compound; space group; theory; mean coefficient of linear thermal expansion at room temperature [10⁻⁶/K]; mode-averaged Grüneisen parameter at room temperature; constant-pressure heat capacity at room temperature [J/(mol K)]; S at 298.15 K [J/(mol K)]
Ni1 Sc1; R3̄m; PET-OMAD-S (machine-learned potential); 13.03; 1.679; 48.12; 68.82